Simulation summary

r2SCAN predicts that AgGaAl2 (space group #166) has a resistivity times mean free path along worst axis of 11.4 ×10⁻¹⁶ Ω m².
r2SCAN predicts that La2CoAl4Ge2 (space group I4/mmm) has a resistivity times mean free path along worst axis of 146 ×10⁻¹⁶ Ω m² and a spin polarisation of current of 54 %.